Calculated properties

Be2SnGeP4 (I-4), (110) surface, ending in P over BeSn, from the bulk band edges by r2SCAN => surface electron affinity χ 4.17 eV
CsSmSiS$_4$(001) slab (P2$_1$2$_1$2$_1$, #19), terminated by Cs over S, from the bulk band edges by r2SCAN+rVV10 (remark: 4f levels left out) => surface electron affinity χ 0.89 eV
Ca$_3$Co$_2$O$_6$(001) slab (C2/c, #15), terminated by O over CaCo, from the bulk band edges by r2SCAN+U => surface electron affinity χ 3.39 eV
KMnAs (P4/nmm), (001) surface, ending in K over As, from the bulk band edges by r2SCAN+rVV10 (remark: The ionisation energy lies outside the usual range, so it may be wrong) => surface electron affinity χ 0.31 eV
NiS$_6$F$_2$ (C2/m, #12), 2D slab, 1 layer by LDA (remark: not the ground state) => surface electron affinity χ 5.42 eV
ScInW$_2$O$_8$(0001) slab (P$\bar{3}$m1, #164), terminated by half a plane of In over O, from the bulk band edges by r2SCAN+U => surface electron affinity χ 3.63 eV
α-Ga$_4$GeO$_8$(010) slab (C2/m, #12), terminated by Ga$_4$GeO$_8$ over Ga$_4$GeO$_8$, from the bulk band edges by r2SCAN => surface electron affinity χ 4.24 eV
Cu$_4$NiSi$_2$S$_7$($\bar{1}$11) slab (P1, #1), terminated by Si over S, from the bulk band edges by r2SCAN => surface electron affinity χ 4.38 eV
Zn$_2$MoO$_4$(SeO$_3$) (P2$_1$, #4), (101) surface, terminated by O over O, Se (out of MoOSe), MoO (out of MoOSe), 2 O, ZnO$_2$ and Zn, from the bulk band edges by r2SCAN => surface electron affinity χ 4.46 eV
BaAl$_4$S$_7$(010) slab (Pmn2$_1$, #31), terminated by Ba (out of BaS$_3$) over 3 S (out of BaS$_3$) and 2 Al, from the bulk band edges by r2SCAN => surface electron affinity χ 0.91 eV
Y$_3$Sc$_2$InN$_6$(100) slab (C2/m, #12), 15.0 Å film by TM => surface electron affinity χ 2.86 eV
Ti3Pt4Bi2Sb2 (I-42m), (001) surface, ending in half a plane of Pt over TiBi2, from the bulk band edges by HSE06 => surface electron affinity χ 3.84 eV